Calculated properties

Formula; Space group; Theory; Remark; Paramagnetic Curie temperature θ_p [K]
MoAl2La3O9; P-3m1; r²SCAN+U; -; -82
Cs2HgTaBr6; Pmmn; r²SCAN+rVV10; -; -1.0
InZr2Sc8; C2/m; r2SCAN; -; 62
Fe2BaTlCl8; C2/m; r2SCAN; -; 12
α-BaV2P4O14; -; r²SCAN+U; -; 1.2
FeCs3S3; Cmce; r2SCAN; -; -627
Co2La7SrLiO16; P1; r²SCAN+U; -; 1.5
V4N3; I4/mmm; r2SCAN; -; 8.1
NiSbO2Cl; P21/m; r²SCAN+U+rVV10; -; -47
Co2Mg2Y7; Imm2; r2SCAN; With all its spins parallel, the crystal lies 33 meV per spin above this order in r2SCAN, which is far more than in the model. So its spins don't follow the model, and none of these values can be relied on; 327
Mn2CaAsO4; C2; r²SCAN+U; -; -382
MnBi4Se7; Cm; r²SCAN+rVV10; -; -61
SnCrSbO6; P42nm; r²SCAN+U; -; -3.1
RuFeLaP2; I-4m2; r2SCAN; The state that began with all its spins parallel has lost its moments, and lies 4.4 meV per spin above this order in r2SCAN, which is far less than parallel spins do in the model. So its spins don't follow the model, and none of these values can be relied on; -151
Na3Ni2FeO6; C2/m; r²SCAN+U; -; -17
PaGdBa2O6; Fm-3m; r2SCAN; -; -1.5